At the LDA level, chalcopyrite CdSnP2 (I-42d) shows a unit-cell volume of 390.2 Å³, a number of formula units Z of 4 and a volume per atom of 24.39 Å³.
According to r2SCAN+rVV10, Li2MgBi2 (#164) has a unit-cell volume (Z = 1) of 119.2 Å³ and a volume per atom of 23.84 Å³.
According to HSE06, Rb4K2AsBi (P3m1) has a unit-cell volume of 369.1 Å³ and a number of formula units Z of 1.
At the PBEsol level, RhAuCu4 (#216) shows a unit-cell volume of 302.1 Å³ and a number of atoms in the cell of 24.
At the Stillinger-Weber (force field) level, Cd2Zn3S4Se (#160) shows a unit-cell volume (hexagonal axes) of 671.1 Å³ and a number of atoms in the cell of 30.
According to SevenNet-l3i5 (machine-learned potential), CaPd5Si (#123) has a unit-cell volume (Z = 1) of 118.0 Å³.
At the r2SCAN level, K3Ni2Cl2F5 (I4/mmm) shows a unit-cell volume (24 atoms) of 389.8 Å³ and a volume per atom of 16.24 Å³.
At the PET-OMat-S (machine-learned potential) level, Ba3LaAu4 (P4/mmm) shows a unit-cell volume of 251.6 Å³, a number of atoms in the cell of 8 and a volume per atom of 31.45 Å³.
According to SevenNet-l3i5 (machine-learned potential), Hf2ZrTiO8 (P-42m) has a unit-cell volume of 132.2 Å³, a number of formula units Z of 1 and a volume per atom of 11.02 Å³.
At the r2SCAN level, magnesium polonide (#166) shows a unit-cell volume (hexagonal axes, Z = 15) of 865.8 Å³.
At the r2SCAN level, Ta4FeGa (#124) shows a unit-cell volume of 196.6 Å³, a number of formula units Z of 2 and a volume per atom of 16.38 Å³.
At the PET-OMat-S (machine-learned potential) level, Sr2Au4AgSn3 (#115) shows a unit-cell volume (Z = 1) of 253.6 Å³.
According to MACE-MPA-0 (machine-learned potential), Bi2ScInO (#123) has a unit-cell volume (5 atoms) of 123.9 Å³.
According to non-SCC DFTB (tight binding), SiO2 (C2) has a unit-cell volume of 388.9 Å³ and a number of formula units Z of 8.
According to r2SCAN, MnIr2Te6 (#12) has a unit-cell volume (Z = 2) of 452.9 Å³.
According to PET-MAD-S 1.6+D3(BJ) (machine-learned potential), In7AlAs8 (R3m) has a unit-cell volume (hexagonal axes) of 1309 Å³ and a number of atoms in the cell of 48.
According to rev-vdW-DF2, YCo2SiSb (#107) has a unit-cell volume of 167.2 Å³ and a number of formula units Z of 2.
According to PBEsol, ZnCd3Se2S2 (#6) has a unit-cell volume of 199.0 Å³, a number of atoms in the cell of 8 and a volume per atom of 24.88 Å³.
At the r2SCAN level, YNiGeSi (#63) shows a unit-cell volume of 268.3 Å³, a number of formula units Z of 4 and a volume per atom of 16.77 Å³.
According to r2SCAN+rVV10, Bi4As2S3 (#12) has a unit-cell volume of 982.1 Å³ and a number of atoms in the cell of 36.
According to HSE06+D3, C20H14S2 (P21/c) has a unit-cell volume of 732.1 Å³ and a number of formula units Z of 2.
At the PBEsol level, cubic perovskite BaNbO3 (#221) shows a unit-cell volume of 67.86 Å³, a number of formula units Z of 1 and a volume per atom of 13.57 Å³.
At the r2SCAN level, WIrPt (#62) shows a unit-cell volume of 179.0 Å³, a number of formula units Z of 4 and a volume per atom of 14.92 Å³.
At the PBE level, Ni5CuB4 (#12) shows a unit-cell volume (Z = 4) of 352.0 Å³ and a volume per atom of 8.800 Å³.
At the HSE06 level, Ag7Pb (#225) shows a unit-cell volume (Z = 4) of 607.4 Å³ and a volume per atom of 18.98 Å³.
According to HSE06, InGa6P7 (R3) has a unit-cell volume (hexagonal axes, 42 atoms) of 885.5 Å³.
According to PBEsol, LaH2 (P42/mnm) has a unit-cell volume (6 atoms) of 95.23 Å³.
At the BEEF-vdW level, Zr4Zn3In (#123) shows a unit-cell volume (Z = 1) of 157.8 Å³.
At the r2SCAN level, YNiInSi2 (#119) shows a unit-cell volume of 175.5 Å³, a number of atoms in the cell of 10 and a volume per atom of 17.55 Å³.
According to r2SCAN, AuCl (Ibam) has a unit-cell volume of 850.6 Å³ and a number of formula units Z of 16.
At the PET-OMAD-S (machine-learned potential) level, SnSi2 (#119) shows a unit-cell volume of 292.5 Å³, a number of atoms in the cell of 12 and a volume per atom of 24.37 Å³.
According to PBEsol, CoAg2Cu2 (#160) has a unit-cell volume (hexagonal axes) of 201.8 Å³ and a number of formula units Z of 3.